At the PET-OMAD-S (machine-learned potential) level, Ge₃Sn (P4̄m2) shows a unit cell volume of 102.5 Å³ and a number of formula units Z of 1. At the r2SCAN level, Ag₂Y₂Sr₃O₅Se₂ (I4/mmm) shows a unit cell volume of 530.4 Å³, a number of formula units Z of 2 and a volume per atom of 18.94 Å³. According to r2SCAN, InAuSTe (R3m) has a unit cell volume (hexagonal axes, 12 atoms) of 353.6 Å³. According to LDA, PtRh₂ScB (P4/mmm) has a unit cell volume (5 atoms) of 67.77 Å³. According to MACE-MPA-0 (machine-learned potential), ordered Ge₀.₅Sn₀.₅O₂ (P2₁/c) has a unit cell volume (12 atoms) of 133.1 Å³. According to r2SCAN, Ga3Al5N8 (I-43m) has a unit cell volume of 689.3 Å³ and a number of atoms in the cell of 64. According to SevenNet-0 (machine-learned potential), BiNbZr₃ (C2/m) (remark: doubtful: it relaxed to a cell whose proportions differ from the given one's by over 8%) has a unit cell volume (20 atoms) of 465.9 Å³ and a volume per atom of 23.30 Å³. According to r2SCAN+D3(BJ), CuBiO2 (P21/m) has a unit cell volume (8 atoms) of 126.0 Å³. According to r2SCAN, Zr₃ScC₃Br₂ (P2/c) has a unit cell volume of 615.2 Å³ and a number of atoms in the cell of 36. According to PBEsol, CdHgS2 (P3m1) has a unit cell volume of 100.5 Å³ and a number of atoms in the cell of 4. At the GFN1-xTB (tight binding) level, SiC₇ (P4̄3m) shows a unit cell volume of 55.68 Å³ and a number of formula units Z of 1. At the PBEsol level, VCaSe₃ (Pnma) shows a unit cell volume (20 atoms) of 418.7 Å³. At the r2SCAN level, Ca2Sn2TeSeO12 (C2) shows a unit cell volume (Z = 2) of 470.9 Å³. At the PET-OMAD-S (machine-learned potential) level, ZnYPO (P4/nmm) shows a unit cell volume (Z = 2) of 126.7 Å³. According to MACE-MPA-0 (machine-learned potential), TiBiKO₄ (P4/nmm) has a unit cell volume of 202.3 Å³ and a number of atoms in the cell of 14. At the optB88-vdW level, MoCrN₂ (R3̄m) (remark: not the ground state) shows a unit cell volume (hexagonal axes, 12 atoms) of 115.8 Å³. At the B3PW91 level, InK₂CsCl₆ (R3) shows a unit cell volume (hexagonal axes) of 1081 Å³ and a number of atoms in the cell of 30. At the PBEsol level, GaCo₄U (F4̄3m) shows a unit cell volume of 303.8 Å³ and a number of formula units Z of 4. According to r2SCAN, BaCaZr2O6 (Pmc21) has a unit cell volume of 279.2 Å³ and a number of formula units Z of 2. At the PET-MAD-S 1.6 (machine-learned potential) level, ZnBaBO₃F (P6̄) shows a unit cell volume (Z = 1) of 94.86 Å³. According to SevenNet-l3i5+D3(BJ) (machine-learned potential), NbTaLiKO₆ (R3) has a unit cell volume (hexagonal axes) of 377.2 Å³, a number of formula units Z of 3 and a volume per atom of 12.57 Å³. According to r2SCAN, Pd₂La₂O₇ (Fd3̄m) has a unit cell volume of 1161 Å³, a number of atoms in the cell of 88 and a volume per atom of 13.19 Å³. At the r2SCAN+rVV10 level, RbBr3 (Cmcm) shows a unit cell volume (Z = 4) of 573.4 Å³. According to r2SCAN, ZnCa₂O₃ (Cmc2₁) has a unit cell volume (24 atoms) of 351.8 Å³. At the r2SCAN+rVV10 level, CsSbSe₃ (P2₁) shows a unit cell volume of 352.0 Å³ and a number of formula units Z of 2. According to r2SCAN+rVV10, SbIO₆ (R3̄) has a unit cell volume (hexagonal axes) of 274.3 Å³ and a number of atoms in the cell of 24. According to r2SCAN, Cd₃Rh₅GdB (P2/m) has a unit cell volume (20 atoms) of 316.2 Å³ and a volume per atom of 15.81 Å³. According to r2SCAN, Ni₂La₃N₃P₂ (I4/mmm) has a unit cell volume of 309.6 Å³, a number of atoms in the cell of 20 and a volume per atom of 15.48 Å³. According to r2SCAN, Mn3Ni12Ga (P4/mmm) has a unit cell volume (Z = 1) of 178.2 Å³. At the r2SCANh level, OsScSrBaO₆ (F4̄3m) shows a unit cell volume (40 atoms) of 525.2 Å³. According to r2SCAN, perovskite ScYO₃ has a unit cell volume of 246.3 Å³, a number of formula units Z of 4 and a volume per atom of 12.32 Å³. According to PBEsol, Co₈AlW₂Ti (P3m1) has a unit cell volume (Z = 1) of 140.0 Å³ and a volume per atom of 11.67 Å³.